{"formula": "P42/mnm CoF2(101) on an I-42d CaGeN2(101) substrate", "xc": "r2SCAN+rVV10 with HSE06 band edges", "valence band step from the substrate to the film [eV]": -2.14, "conduction band step from the substrate to the film [eV]": -1.18}
{"formula": "F-43m AlAs(110) on P43212 Cu2S(100)", "xc": "r2SCAN+rVV10 with HSE06 band edges", "valence band step from the substrate to the film [eV]": 0.202, "conduction band step from the substrate to the film [eV]": 0.865}
{"formula": "Pnnm RuSb2(010) on a Pnnm CaCl2(100) substrate", "xc": "r2SCAN+rVV10 with HSE06 band edges", "valence band step from the substrate to the film [eV]": 3.84, "conduction band step from the substrate to the film [eV]": -2.68}
{"formula": "R-3c AlF3(01-12) on a R-3m BaSiF6(10-10) substrate", "xc": "r2SCAN+rVV10 with HSE06 band edges", "valence band step from the substrate to the film [eV]": -1.17, "conduction band step from the substrate to the film [eV]": -0.74}
{"formula": "I-42d AgInSe2(110) on a P42/mnm GeO2(100) substrate", "xc": "r2SCAN+rVV10 with HSE06 band edges", "valence band step from the substrate to the film [eV]": 2.90, "conduction band step from the substrate to the film [eV]": 0.03}
{"formula": "P63/mmc WSe2(0001) on a Pnma LaBO3(011) substrate", "xc": "r2SCAN+rVV10 with HSE06 band edges", "valence band step from the substrate to the film [eV]": 0.98, "conduction band step from the substrate to the film [eV]": -4.34}
{"formula": "P-3m1 BaMg2Sb2(10-11) on a Pm-3m Ca3PN(100) substrate", "xc": "r2SCAN+rVV10 with HSE06 band edges", "valence band step from the substrate to the film [eV]": -0.28, "conduction band step from the substrate to the film [eV]": -0.74}
{"formula": "Fm-3m CaF2(111) on a P63/mmc BN(0001) substrate", "xc": "r2SCAN+rVV10 with HSE06 band edges", "valence band step from the substrate to the film [eV]": -2.80, "conduction band step from the substrate to the film [eV]": 1.18}
{"formula": "Pnma GeS(100) on a Cmce LaOS(110) substrate", "xc": "r2SCAN+rVV10 with HSE06 band edges", "valence band step from the substrate to the film [eV]": -0.496, "conduction band step from the substrate to the film [eV]": -1.32}
{"formula": "P42/mnm TiO2(101) on P63/mmc SrAgP(10-12)", "xc": "r2SCAN+rVV10 with HSE06 band edges", "valence band step from the substrate to the film [eV]": -3.17, "conduction band step from the substrate to the film [eV]": -0.742}
{"formula": "P21 HfZrO4(001) [ferroelectric hafnia (100)] on a Fm-3m BaSe(100) substrate", "xc": "r2SCAN+rVV10 with HSE06 band edges", "valence band step from the substrate to the film [eV]": -2.14, "conduction band step from the substrate to the film [eV]": 0.917}
{"formula": "Fdd2 Au2O3(010) on an I41/amd TiO2(101) substrate", "xc": "r2SCAN+rVV10 with HSE06 band edges", "valence band step from the substrate to the film [eV]": 0.846, "conduction band step from the substrate to the film [eV]": -0.246}
{"formula": "I-42d AgInS2(110) on an I-42d AgGaSe2(110) substrate, fit 2", "xc": "HSE06", "remark": "not checked against measurements", "valence band step from the substrate to the film [eV]": -0.32, "conduction band step from the substrate to the film [eV]": -0.27}
{"formula": "P4/nmm SnO(001) on a Cmce P(010) substrate", "xc": "r2SCAN+rVV10 with HSE06 band edges", "valence band step from the substrate to the film [eV]": 0.11, "conduction band step from the substrate to the film [eV]": -0.04}
{"formula": "Pna21 ZnGeN2(010) on a Pnma Sr2Si(001) substrate", "xc": "r2SCAN+rVV10 with HSE06 band edges", "valence band step from the substrate to the film [eV]": -1.95, "conduction band step from the substrate to the film [eV]": 0.522}
{"formula": "Fm-3m PbSe(111) on a R-3m Ca2AsI(0001) substrate", "xc": "r2SCAN+rVV10 with HSE06 band edges", "valence band step from the substrate to the film [eV]": 0.265, "conduction band step from the substrate to the film [eV]": -1.53}
{"formula": "I4/mcm KN3(100) on I41/amd ScPO4(100)", "xc": "r2SCAN+rVV10 with HSE06 band edges", "valence band step from the substrate to the film [eV]": 1.34, "conduction band step from the substrate to the film [eV]": 0.150}
{"formula": "I4/mmm CaO2(001) on a R-3c MgCO3(10-14) substrate", "xc": "r2SCAN+rVV10 with HSE06 band edges", "valence band step from the substrate to the film [eV]": 1.69}
{"formula": "Pnma BaCO3(101) on P63mc GaN(11-20), fit 2", "xc": "r2SCAN+rVV10 with HSE06 band edges", "valence band step from the substrate to the film [eV]": -1.64, "conduction band step from the substrate to the film [eV]": 1.43}
{"formula": "I-42d AgInS2(110) on a F-43m GaAs(110) substrate", "xc": "r2SCAN+rVV10 with HSE06 band edges", "remark": "not checked against measurements", "valence band step from the substrate to the film [eV]": -0.92, "conduction band step from the substrate to the film [eV]": -0.77}
{"formula": "R-3m SnSb2Te4(0001) on a P63mc CdS(11-20) substrate", "xc": "r2SCAN+rVV10 with HSE06 band edges", "valence band step from the substrate to the film [eV]": 1.65, "conduction band step from the substrate to the film [eV]": -0.322}
{"formula": "Fm-3m NaF(100) on a Fm-3m SrS(100) substrate", "xc": "r2SCAN+rVV10 with HSE06 band edges", "valence band step from the substrate to the film [eV]": -4.04, "conduction band step from the substrate to the film [eV]": 1.38}
{"formula": "Fm-3m NaCl(100) on P4/nmm NdOBr(001)", "xc": "r2SCAN+rVV10 with HSE06 band edges", "remark": "4f levels left out", "valence band step from the substrate to the film [eV]": -0.161, "conduction band step from the substrate to the film [eV]": 1.03}
{"formula": "Pna21 ZnSiN2(010) on R-3c RhF3(01-12)", "xc": "r2SCAN+rVV10 with HSE06 band edges", "valence band step from the substrate to the film [eV]": 1.00, "conduction band step from the substrate to the film [eV]": 2.67}
{"formula": "R-3c LaAlO3(11-20) on a P-4m2 AlInAs2(100) [zincblende (110)] substrate", "xc": "r2SCAN+rVV10 with HSE06 band edges", "valence band step from the substrate to the film [eV]": -3.45, "conduction band step from the substrate to the film [eV]": 0.39}
{"formula": "Fm-3m KI(100) on an I4/mmm Sr4As2O(001) substrate", "xc": "r2SCAN+rVV10 with HSE06 band edges", "valence band step from the substrate to the film [eV]": -2.08, "conduction band step from the substrate to the film [eV]": 0.885}
{"formula": "F-43m ZnSe(100) on an I-42d CdSnP2(100) substrate, fit 3", "xc": "r2SCAN+rVV10 with HSE06 band edges", "remark": "not checked against measurements", "valence band step from the substrate to the film [eV]": -0.16, "conduction band step from the substrate to the film [eV]": 0.98}
{"formula": "Fm-3m YN(100) on F-43m GaAs(100)", "xc": "r2SCAN+rVV10 with HSE06 band edges", "valence band step from the substrate to the film [eV]": -1.37, "conduction band step from the substrate to the film [eV]": -1.61}
{"formula": "F-43m GaSb(110) on a F-43m InAs(110) substrate", "measured": "the interface of GaSb with InAs: valence band offset 0.51 eV (GaSb's edge is the higher, (100) face, derived from measured 0.150 eV band overlap, superlattice optical absorption)", "xc": "r2SCAN+rVV10 with HSE06 band edges", "valence band step from the substrate to the film [eV]": 0.58}
{"formula": "F-43m ZnTe(110) on Cmc21 K2Se3(100)", "xc": "r2SCAN+rVV10 with HSE06 band edges", "valence band step from the substrate to the film [eV]": 1.00, "conduction band step from the substrate to the film [eV]": 1.55}
{"formula": "Pnma Na2S5(110) on F-43m GaAs(100), fit 2", "xc": "r2SCAN+rVV10 with HSE06 band edges", "valence band step from the substrate to the film [eV]": -1.08, "conduction band step from the substrate to the film [eV]": 0.394}
{"formula": "P42/nmc HfO2(001) on a P63mc ZnO(10-10) substrate", "measured": "the interface of HfO2 with ZnO: conduction band offset 2.29 eV (HfO2's edge is the higher)", "xc": "r2SCAN+rVV10 with HSE06 band edges", "valence band step from the substrate to the film [eV]": -1.11, "conduction band step from the substrate to the film [eV]": 2.67}